Computed values

Zn2I5Cl (Pmma) by r2SCANh → magnetic moment 0.00 μB/formula unit
gadolinium carbide GdC₂ (No. 139) by HSEsol (remark: in its own antiferromagnetic order) → magnetic moment 0.00 μB/formula unit
Cd3AsI3 (Pm) by r2SCAN+rVV10 → total magnetization 0.00 μB per formula unit
Ba₂Mo₂O₅HF₇ (No. 2) by r2SCAN → net moment per formula unit 0.00 μB
intermetallic IrCo₂ (No. 156) by PBE → magnetic moment 0.00 μB per formula unit
barium iron indium oxide Ba₃Fe₂InO₈ (No. 164) by r2SCAN+U → total magnetic moment 0.00 μB/formula unit
magnesium molybdenum oxide Mg₃MoO₆ (No. 146) by BEEF-vdW → total magnetic moment 0.00 μB/formula unit
NaH₂PO₄ (No. 14) by r2SCAN → magnetic moment 0.00 μB/formula unit
scandium manganese germanide ScMnGe (No. 189) by r2SCAN → magnetic moment per formula unit 0.00 μB
rubidium potassium bromide RbKBr₆ (No. 10) by r2SCAN → total magnetic moment per formula unit 0.00 μB
Ti3Co4Ag (P3m1) by r2SCAN (remark: another spin order may be lower) → magnetic moment per formula unit 6.22 μB
calcium iron tungsten oxide Ca₂FeWO₆ (No. 2) by r2SCAN+U → total magnetic moment 0.00 μB/formula unit
Hf3RhCo4Ir4 (P2/m) by PBEsol (remark: another spin order may be lower) → total spin moment 0.96 μB per formula unit
MgZnBe2S4 (I-4) by r2SCAN+rVV10 → net moment per formula unit 0.00 μB
RbMoBr6 (R-3m) by HSE06 → magnetic moment 1.00 μB per formula unit
sodium cobalt sulfide NaCoS₂ (No. 122) by PBE → total magnetic moment 0.00 μB per formula unit
yttrium iridium oxide Y₃IrO₇ (No. 63) by r2SCAN → net moment per formula unit 0.00 μB
CeSn3 (Pm-3m) by PBEsol (remark: in its own antiferromagnetic order) → magnetic moment 0.00 μB/formula unit
copper oxide Cu₂O (No. 224) by r2SCAN → magnetic moment 0.00 μB per formula unit
intermetallic Ti₈Fe₆CoIr (No. 139) by r2SCAN+rVV10 (remark: doubtful; another spin order may be lower) → net moment 2.03 μB/formula unit
intermetallic Pu₂RuCd (No. 123) by PBE → total spin moment per formula unit 4.49 μB
ZnInPO₈S (No. 119) by r2SCAN → net moment per formula unit 0.00 μB
BiNdSbO₄I (No. 139) by PBEsol (remark: another spin order may be lower) → magnetic moment 2.97 μB per formula unit
sodium strontium nickel fluoride NaSrNiF₆ (No. 163) by PBE+U (remark: another spin order may be lower) → M_tot per f.u. 3.00 Bohr magnetons